Calculated properties

| formula | symmetry | functional | result |
|---|---|---|---|
| rubidium manganese telluride (RbMn2Te4) | #10 | DFT (r2SCAN) | conventional cell volume (7 atoms) 244.2 Å³ |
| sodium lithium calcium fluoride (NaLiCa2F6) | #36 | DFT (r2SCAN) | volume of the unit cell 530.4 Å³; number of formula units Z 4 |
| CrBiO3 | Pm-3m | DFT (r2SCAN) | volume of the conventional unit cell 57.19 Å³; number of formula units Z 1; volume per atom 11.44 Å³ |
| lithium zirconium tin sulfide (Li2ZrSn3S6) | #12 | DFT (r2SCAN) | cell volume (Z = 2) 531.1 Å³; volume per atom 22.13 Å³ |
| cadmium beryllium selenide (CdBe5Se6) | #4 | hybrid DFT (HSE06) | cell volume (Z = 2) 450.2 Å³; volume per atom 18.76 Å³ |
| Au2CuSn | Fm-3m | DFT-PBEsol | conventional cell volume 276.4 Å³; number of atoms in the cell 16; volume per atom 17.28 Å³ |
| rock salt silicon carbide | - | DFT-PBE | unit cell volume 66.73 Å³; number of atoms in the cell 8 |
| sodium copper chloride (NaCuCl2) | #156 | PET-OMAD-S+D3(BJ) (machine-learned potential) | cell volume V (4 atoms) 87.13 Å³ |
| Zr3C2N | #182 | DFT-PBEsol | unit cell volume (Z = 2) 148.9 Å³; volume per atom 12.41 Å³ |
| Si4CGe3 | #38 | DFT-PBEsol | cell volume V (16 atoms) 293.3 Å³; volume per atom 18.33 Å³ |
| CuHg2AlS4 | I-4 | PET-OMAD-S (machine-learned potential) | volume of the conventional unit cell (16 atoms) 340.9 Å³; volume per atom 21.31 Å³ |
| Sc5Mg2Ir2Pd | P4/mbm | DFT (r2SCAN) | cell volume 414.0 Å³; number of atoms in the cell 20 |
| TiSi15C16 | #156 | DFT (r2SCAN) | cell volume 336.3 Å³; number of formula units Z 1; volume per atom 10.51 Å³ |
| bismuth molybdenum oxide (Bi2MoO6) | #121 | DFT-PBEsol | conventional cell volume 279.7 Å³; number of formula units Z 2 |
| NbPSe | P4/nmm | DFT (r2SCAN) | conventional cell volume (Z = 2) 112.8 Å³; volume per atom 18.81 Å³ |
| zircon-type BNbO4 | - | SevenNet-l3i5 (machine-learned potential) | volume of the conventional unit cell 221.4 Å³; number of formula units Z 4 |
| In3AlN3Sb | R3m | DFT-PBEsol | cell volume (hexagonal axes, Z = 3) 422.2 Å³ |
| lithium uranium osmium oxide (LiUOsO6) | #146 | r²SCAN+U | cell volume (hexagonal axes, 27 atoms) 334.8 Å³; volume per atom 12.40 Å³ |
| intermetallic HfLi2Au2Hg | #8 | hybrid DFT (HSE06) | volume of the conventional unit cell (12 atoms) 215.0 Å³ |
| Y2Te2Se | #72 | r²SCAN+rVV10 | unit cell volume (20 atoms) 609.8 Å³ |
| YbHF10B2 | #11 | DFT (r2SCAN) | cell volume V (28 atoms) 303.5 Å³; volume per atom 10.84 Å³ |
| ordered Mg0.5Zn0.5Te | #156 | DFT (r2SCAN) | volume of the unit cell 124.5 Å³; number of atoms in the cell 4 |
| L12 Pt3Zr | - | DFT (r2SCAN) | unit-cell volume 65.17 Å³; number of atoms in the cell 4 |
| omeiite (OsAs2) | Pnnm | HSE06+D3 | unit cell volume (6 atoms) 97.26 Å³ |